[the learned potential PET-MAD, at its own relaxed structure and not DFT's] LaO2 (C2/m, #12): mean atomic volume of the MLFF-optimized structure = 14.94 A^3/atom, MLFF-predicted E_form after MLFF relaxation = -3.113 eV per atom, formation energy with respect to competing phases, with relaxations and energies from the same ML interatomic potential = 52 meV/atom